Simulation summary

We ran r2SCAN meta-GGA on a Li-on-Cu substitution in tetragonal CuYOSe [P4/nmm] (1 in every 8 substituted) and found that its ΔE_sub is -1.95 eV. We ran r2SCAN meta-GGA on rhombohedral Y6IrO12 (yttrium iridium oxide) [R-3] and found that its θ_CW is -11 K. When Y2PdAg [P4/mmm] is calculated with MS1, the computed bandgap energy is 0.00 eV. We ran PET-OMat-S (machine-learned potential) on MgY2Pd3 [P4/mmm] and found that its formation enthalpy is -0.82 eV atom⁻¹.